At the LDA against the same mixture level, BaScCu$_8$ (space group R3m, #160) (compare: mixture) shows an energy in LDA above the mixture of its competing phases of 109 meV per atom.

At the LDA against the same mixture level, CuMnF$_4$ (space group I4/mcm, #140) (compare: mixture) shows an energy in LDA above the mixture of its competing phases of -24 meV per atom.

At the LDA against the same mixture level, K$_2$Be$_5$C$_3$N$_8$ (space group Pmm2, #25) (compare: mixture) shows an energy in LDA above the mixture of its competing phases of 19 meV per atom.

At the LDA against the same mixture level, BaGe(BO$_3$)$_2$ (space group R$\bar{3}$, #148) (compare: mixture) shows an energy in LDA above the mixture of its competing phases of 43 meV per atom.

At the LDA against the same mixture level, CsBiHf$_2$O$_6$ (space group Pmc2$_1$, #26) (compare: mixture) shows an energy in LDA above the mixture of its competing phases of 20 meV per atom.

According to LDA against the same mixture, sodium lutetium sulfide (NaLuS$_2$) (space group R$\bar{3}$m, #166) (compare: mixture) has an energy in LDA above the mixture of its competing phases of -166 meV per atom.

At the LDA against the same mixture level, TiTa$_4$N$_5$ (space group P6$_3$/mmc, #194) (compare: mixture) shows an energy in LDA above the mixture of its competing phases of 18 meV per atom.

At the LDA against the same mixture level, cubic double perovskite barium yttrium tantalate (compare: mixture) shows an energy in LDA above the mixture of its competing phases of -87 meV per atom.